First-principles data

| Formula | Method | Result |
|---|---|---|
| Cmcm YGe3(001) on F-43m BAs(111)B | r²SCAN+rVV10 | minimum distance across the interface d_min 2.00 angstrom; interface dipole Δ -1.14 eV |
| P3₂21 SiO₂(101̄0) on Pnma LaBO₃(100) | r²SCAN+rVV10 | minimum distance across the interface d_min 1.62 angstrom |
| I-42d CdSnAs2(100) on Fd-3m CoCr2O4(100) | r²SCAN+rVV10 | minimum distance across the interface d_min 2.09 angstrom; interface dipole Δ -0.581 eV |
| P4₁32 Mo₃Al₂C(110) on Fm3̄m HfO₂(110) | r²SCAN+rVV10 | minimum distance across the interface d_min 1.75 angstrom; interface dipole Δ 1.96 eV |
| Fm3̄m TaC(100) on R3̄m RbDyS₂(112̄0) | r²SCAN+rVV10 | minimum distance across the interface d_min 2.67 angstrom; interface dipole Δ 0.75 eV |
| Pm-3m FeCo(110) on Pnma MoO3(100) | r²SCAN+rVV10 | minimum distance across the interface d_min 1.92 angstrom; interface dipole Δ -1.47 eV |
| Fm3̄m PtSn₂(110) on P4₂/mmc PtS(110) | r²SCAN+rVV10 | minimum distance across the interface d_min 2.57 angstrom; interface dipole Δ -0.90 eV |
| I4₁md NbAs(001) on Pm3̄m LuMg(100) | r²SCAN+rVV10 | minimum distance across the interface d_min 2.71 angstrom |
| Pm3̄m YAg(110) on P6₃/mmc InSe(0001) | r²SCAN+rVV10 | minimum distance across the interface d_min 2.66 angstrom; interface dipole Δ -1.93 eV |
| P6̄m2 NbN(101̄2) on Fm3̄m NiO(100) | r²SCAN+rVV10 | minimum distance across the interface d_min 2.03 angstrom; interface dipole Δ 0.02 eV |
| Im3̄m Nb(110) on Ia3̄ In₂O₃(110) | r²SCAN+rVV10 | minimum distance across the interface d_min 1.92 angstrom; interface dipole Δ 0.658 eV |
| Fm3̄m NbC(100) on Fm3̄m PbS(100) | r²SCAN+rVV10 | minimum distance across the interface d_min 2.93 angstrom |
| Pm3̄n W(100) on P4/mbm KAlF₄(001) | r²SCAN+rVV10 | minimum distance across the interface d_min 2.83 angstrom; interface dipole Δ 2.26 eV |
| R32 Ni₃Se₂(011̄2) on I4/mmm SrO₂(001) | r²SCAN+rVV10 | minimum distance across the interface d_min 3.07 angstrom; interface dipole Δ 0.16 eV |
| P3₁21 Se(101̄0) on Fd3̄m C(111) | r²SCAN+rVV10 | minimum distance across the interface d_min 2.01 angstrom |
| Ccce AuSn₄(110) on Fm3̄m Na₂S(110) | r²SCAN+rVV10 | minimum distance across the interface d_min 2.67 angstrom; interface dipole Δ 1.53 eV |
| P3̄m1 HfTe₂(0001) on F4̄3m InSb(110) | r²SCAN+rVV10 | minimum distance across the interface d_min 3.49 angstrom; interface dipole Δ 0.140 eV |
| P4/mmm TiAl(001) on P2₁/c La₂SiO₅(010) | r²SCAN+rVV10 | minimum distance across the interface d_min 1.93 angstrom; interface dipole Δ 2.88 eV |
| Fd-3m LaNi2(111) on P-6m2 InSe(0001) | r²SCAN+rVV10 | minimum distance across the interface d_min 2.29 angstrom |
| F4̄3m BAs(110) on P3₂21 SiO₂(101̄0), coincidence cell 3 | r²SCAN+rVV10 | minimum distance across the interface d_min 1.41 angstrom |
| P6₃/mcm Y₅Si₃(101̄0) on I4/mmm Ba₂HfS₄(110) | r²SCAN+rVV10 | minimum distance across the interface d_min 2.63 angstrom; interface dipole Δ -1.04 eV |
| P4̄3m Cu₃TaTe₄(110) on P6̄2m SrP(101̄0) | r²SCAN+rVV10 | minimum distance across the interface d_min 2.20 angstrom |
| Pm-3m RuAl(111) on Pnma CuSbS2(001) | r²SCAN+rVV10 | minimum distance across the interface d_min 2.23 angstrom; interface dipole Δ -0.04 eV |